| Formula | Space group | System | Theory | Result |
|---|---|---|---|---|
| CsEuZnO3 | Cmcm | - | r2SCAN | per-atom electron population of the occupied Cs(5p) states 5.9; centroid of the occupied Cs 5p PDOS (E_VBM = 0) -8.29 eV; per-atom electron population of the occupied Eu(5d) states 1.3; centroid of the occupied Eu 5d PDOS (E_VBM = 0) -3.23 eV; per-atom electron population of the occupied Eu(4f) states 6.3; centroid of the occupied Eu 4f PDOS (E_VBM = 0) -1.06 eV |
| (111) double perovskite Ba2LuIrO6 surface | - | top layer a half-occupied layer of Lu, then BaO3 | r2SCAN | E_surf 1.58 J m⁻² |
| Hg3Se2Cl2 | I213 | - | r2SCAN+rVV10 | hydrostatic pressure coefficient of the energy gap -20.5 meV/GPa; theoretical ∂Eg/∂(ln V) 0.57 eV; theoretical V(∂Eg^dir/∂V) -0.34 eV; bulk modulus under hydrostatic loading 27.7 GPa |
| Ba2Fe2Ge2N | C2/m | - | r2SCAN | electronic density of states at the Fermi level N(EF) 0.40 per eV per atom |
| Nd2Ti4O11 | C2/c | - | r2SCAN | average volume per atom 12.3 A^3/atom |
| BaNdGaO4 | P212121 | at 600 K | r2SCAN | frequency below which phonons contribute 50% of κL in 100 nm grains 52 cm^-1; frequency below which phonons contribute 90% of κL in 100 nm grains 192 cm^-1 |
| SeO2(100)/hexagonal GaN(11-20) heterojunction | - | - | r2SCAN+rVV10 with HSE06 band edges | valence-band edge of SeO2 above that of GaN -2.53 eV; conduction-band edge of SeO2 above that of GaN -0.711 eV |
| ScIr2Si2 | P4/nmm | - | r2SCAN | electronic density of states at the Fermi level N(EF) 0.44 per eV per atom |
| Na2CdGeSe3S | Cm | - | PBEsol | formation energy -0.71 eV per atom |
| LaY5Sb6 | C2/m | - | r2SCAN+rVV10 | elastic stiffness constant C11 113 GPa; elastic stiffness constant C12 32.4 GPa; elastic stiffness constant C13 46.1 GPa; elastic stiffness constant C22 113 GPa; elastic stiffness constant C23 46.3 GPa; elastic stiffness constant C33 99.2 GPa |
| silver(I) permanganate | P2_1/c | - | r2SCAN shifted to the HSE06 gap | static index of refraction (electronic only) 2.99; ε∞ 8.92; refractive index at 589 nm 3.54; birefringence in the long-wavelength limit 0.298; birefringence at 589 nm 1.102; photon energy at which the direct absorption coefficient reaches 1 μm⁻¹ 1.48 eV |
| Ag3Au3Sn2 | Pmn2_1 | superlattice, 2/2 stacking | r2SCAN | 589 nm reflectivity 74.99 %; refractive index at 589 nm 1.949; optical constant k at λ = 589 nm 4.740; refractive index at 193 nm 1.115; optical constant k at λ = 193 nm 1.667 |
| ScNiP | Pnma | - | r2SCAN | abs(CQ) for Ni 5.75 MHz; highest Ni NQR frequency 2.94 MHz; phosphorus electric field gradient (Vzz) 3.91 ×10²¹ V/m²; EFG asymmetry parameter η at the P site 0.36 |
| CuGaSiO4 | I2_12_12_1 | Ge incorporated on the Si sublattice, 1 out of 4 | r2SCAN | cell length a 6.806 Å; unit-cell parameter b 6.807 Å; length of lattice vector c 6.905 Å; mean distance between the dopant and its 4 nearest neighbours 1.765 Å; per-atom volume change ΔV/V0 1.678 % |
| KOsH2Br8 | P-1 | - | HSE06 | theoretical energy band gap 1.62 eV |
| γ-palladium dichloride | - | 600 K | r2SCAN+rVV10 | κ-weighted median phonon group velocity for transport along the least conductive direction 1.0 km s⁻¹; median lifetime of phonons carrying heat along the worst-conducting direction 6.5 ps |
| TiTe5 | Cmcm | orbitals: Te Ti | r2SCAN+D4 | theoretical isolated monolayer bandgap 0.00 eV |
| Ca2Cu2AsSb | P-6m2 | (10-10) biaxial strain, ε = -2.4% | PBEsol | min. optical phonon freq. at Γ (imag. as negative) 38.21 cm^-1 |
| CsHg2AlS4 | I222 | - | r2SCAN+rVV10 | per-atom electron population of the occupied Cs(5p) states 6.0; centroid of the occupied Cs 5p PDOS (E_VBM = 0) -6.79 eV; per-atom electron population of the occupied Hg(5d) states 9.9; centroid of the occupied Hg 5d PDOS (E_VBM = 0) -6.24 eV; per-atom electron population of the occupied Al(3p) states 1.7; per-atom electron population of the occupied S(3p) states 4.9 |
| Y2Pt4Zn3 | Cmce | - | r2SCAN | interband contribution to ε2 at 0.5 eV 95; interband contribution to ε2 at 0.75 eV 70; interband contribution to ε2 at 1 eV 45; interband contribution to ε2 at 1.25 eV 28; interband contribution to ε2 at 1.5 eV 24; interband contribution to ε2 at 2 eV 18 |
| Ba3GeCl2 | Immm | - | r2SCAN+rVV10 | Ba-5d N(EF) per eV per Ba atom 0.17; Ge-4s N(EF) per eV per Ge atom 0.001; Ge-4p N(EF) per eV per Ge atom 0.38; Cl-3p N(EF) per eV per Cl atom 0.003 |
| Cs4KCuO2S | P4/mmm | - | r2SCAN+rVV10 shifted to the HSE06 gap | static index of refraction (electronic only) 1.81; ε∞ 3.29; refractive index at 589 nm 1.88; birefringence in the long-wavelength limit 0.003; birefringence at 589 nm 0.011; photon energy at which the direct absorption coefficient reaches 1 μm⁻¹ 2.85 eV |
| Ba3Bi2O | Pbam | - | r2SCAN+rVV10 | E above hull 28 meV per atom; cohesive energy Ec 4.12 eV per atom; theoretical density 6.69 g/cc; ΔEf with SOC -1.681 eV per atom |
| tin(II) oxide carbodiimide | Pccn | - | r2SCAN | rms vibrational amplitude of tin along a single axis at T = 0 K 0.042 Å; rms vibrational amplitude of carbon along a single axis at T = 0 K 0.061 Å; rms vibrational amplitude of oxygen along a single axis at T = 0 K 0.061 Å; rms vibrational amplitude of nitrogen along a single axis at T = 0 K 0.070 Å |